First-principles data

[DFT-r2SCAN] BaGa4Sb2O12 in I4/m, at 600 K: a-axis lattice thermal conductivity = 2.6 W/(m·K), b-axis lattice thermal conductivity = 2.6 W/(m·K), c-axis phonon thermal conductivity k_ph = 3.9 W/(m·K)
[DFT-r2SCAN] Na2SnO3 in C2/c, at 600 K: a-axis lattice thermal conductivity = 3.1 W/(m·K), b-axis lattice thermal conductivity = 3.4 W/(m·K), c-axis phonon thermal conductivity k_ph = 2.0 W/(m·K)